compound & symmetry & system & method & contrast of the reflectance between polarisations at 633 nm [points] \\
\hline
SrCu$_2$Ga & R$\bar{3}$m & wavelength: 633, thickness: 10 & r²SCAN+rVV10 & 31 \\